Crystal & Space group & Case & Theory & Remark & Result & expt. \\
\hline
ZrCo2Ge2 & I4/mmm & - & DFT (r2SCAN) & - & modulus of the cobalt nuclear quadrupole coupling e²Qq/h 16.7 MHz; position of the highest-frequency peak in the cobalt NQR spectrum 3.58 MHz; principal EFG component V$_{zz}$ at the Ge site 5.75 ×10²¹ V/m²; asymmetry parameter of the electric field gradient at Ge 0.00; modulus of the germanium nuclear quadrupole coupling e²Qq/h 27.3 MHz; position of the highest-frequency peak in the germanium NQR spectrum 4.54 MHz & - \\
TiLaSb$_2$(101) & P4/nmm, tetragonal & 11.9 Å thick & hybrid DFT (HSE06) & - & workfunction 4.05 eV & - \\
C$_8$H$_{12}$N$_6$O$_7$ & P2$_1$, monoclinic & - & r²SCAN+rVV10 & - & energy spacing of the two uppermost valence bands 0.00 eV & - \\
MnCoZnGa & I-42m & - & DFT (r2SCAN) & - & principal EFG component V$_{zz}$ at the Zn site -0.64 ×10²¹ V/m²; asymmetry parameter of the electric field gradient at Zn 0.52; modulus of the zinc nuclear quadrupole coupling e²Qq/h 1.88 MHz; position of the highest-frequency peak in the zinc NQR spectrum 0.538 MHz; principal EFG component V$_{zz}$ at the Ga site 0.80 ×10²¹ V/m²; asymmetry parameter of the electric field gradient at Ga 0.59 & - \\
Al3O4(OH) & P-1 & - & DFT (r2SCAN) & - & net spin moment 0.00 Bohr magnetons per atom & - \\
ε-FeSi-type nickel monosilicide & - & - & DFT (r2SCAN) & - & ρ 6.48 g cm⁻³; decomposition energy ΔE$_d$ (compound minus competing phases) 108 meV per atom; crystal binding energy relative to isolated atoms 5.03 eV/atom; D(E$_F$) 0.30 per eV per atom & NiSi (B31 (MnP type), Pnma): density = 5.86 g/cm³ \\
ScSiSe$_3$ & R-3, rhombohedral & mobile holes (h⁺) & r²SCAN + spin-orbit coupling & The undoped crystal's own electrons and holes change the coefficient by 10 μV/K or more up to 10¹⁸ per cm³ at 900 K, and the second set's often at heavier doping and lower temperature too. Those values hang on the gap, and on giving electrons and holes the same relaxation time. r2SCAN usually makes a gap too narrow. HSE06 gives these bands a gap of 2.02 eV & thermopower at room temperature for a doping level of 1e+18 cm⁻³ 702 μV K⁻¹; thermopower at room temperature for a doping level of 1e+19 cm⁻³ 503 μV K⁻¹; thermopower at room temperature for a doping level of 1e+20 cm⁻³ 307 μV K⁻¹; thermopower at room temperature for a doping level of 1e+21 cm⁻³ 128 μV K⁻¹ & - \\
ordered ZrMo$_{0.5}$W$_{0.5}$Ge$_2$Si$_2$ & C222, orthorhombic & - & hybrid DFT (HSE06) & - & compression modulus 143 GPa & - \\